Calculated properties

AgTi3S6 [P-31c, No. 163]
functional: DFT-r2SCAN
electron-phonon resistivity at 300 K: 100.0 μΩ·cm

DyThNi4 [Pmmm, No. 47]
functional: DFT-r2SCAN
cell volume per atom: 17.5 Å3/atom